At the HISS level, K2V2Br5Cl (space group Amm2) (remark: not the ground state) shows a cell volume per atom of 30.2 Å3/atom.